formula, symmetry, theory, result
Co2Nb, P6_3/mmc, PET-OMat-S (machine-learned potential), cell volume V 152.0 Å³; number of atoms in the cell 12
L12 Pt3Zr, -, EAM (force field), cell volume V (4 atoms) 69.81 Å³
Ge5C, I-4m2, DFT-PBE, cell volume V 235.9 Å³; number of formula units Z 2
tetragonal TlInTe2, I4/mcm, DFT-r2SCAN, cell volume V (Z = 4) 545.8 Å³
Co4Zr3Ti, Pmmm, DFT-PBEsol, cell volume V (8 atoms) 117.7 Å³
Ca2CN2I2, C2/m, DFT-PBEsol, cell volume V (14 atoms) 352.5 Å³; volume per atom 25.18 Å³
L12 PdFe3, Pm-3m, BLYP, cell volume V (Z = 1) 54.55 Å³
Mn4CN2, P4/mmm, DFT-r2SCAN, cell volume V (Z = 1) 69.37 Å³
B2 MgAg, Pm-3m, HSEsol, cell volume V 35.68 Å³; number of atoms in the cell 2
Sn3SSeTe, Imm2, DFT-PBEsol, cell volume V (Z = 2) 323.7 Å³
normal spinel TiFe2O4, -, DFT-PBEsol, cell volume V (56 atoms) 593.1 Å³
Ga6Si5, R-3c, r2SCAN+D3(BJ)-ATM, "cell volume V (hexagonal axes, 66 atoms) 1231 Å³; volume per atom 18.65 Å³"
orthorhombic ZnGeN2, Pna2_1, PET-OMat-S (machine-learned potential), cell volume V 187.9 Å³; number of atoms in the cell 16; volume per atom 11.74 Å³
Zn4SnSe5, I-4m2, r2SCAN+rVV10, cell volume V (Z = 2) 497.0 Å³; volume per atom 24.85 Å³
clinopyroxene CrLiGe2O6, P2_1/c, DFT-HSE06, cell volume V (Z = 4) 435.2 Å³
InNi2Y, Pmma, DFT-r2SCAN, cell volume V 141.1 Å³; number of formula units Z 2; volume per atom 17.63 Å³
Rb2Cs3Br2Cl3, I4/mmm, r2SCAN+rVV10, cell volume V 1364 Å³; number of atoms in the cell 40
orthorhombic InAgS2, -, r2SCAN+rVV10, cell volume V 388.3 Å³; number of formula units Z 4; volume per atom 24.27 Å³
La3Si2O7Cl3, P21, DFT-r2SCAN, cell volume V (Z = 2) 491.4 Å³
AlB2-type MgB2, P6/mmm, DFT-PBEsol, cell volume V (3 atoms) 28.42 Å³
Al6Ge5, R-3c, r2SCANh, "cell volume V (hexagonal axes, Z = 6) 1319 Å³"
Ca2TiZrO6, P4/mcc, DFT-PBEsol, cell volume V 240.6 Å³; number of atoms in the cell 20
IrTaO4, P2_1/c, MACE-MPA-0 (machine-learned potential), cell volume V (Z = 2) 127.3 Å³
BeCO3, C222_1, DFT-r2SCAN, cell volume V 189.8 Å³; number of atoms in the cell 20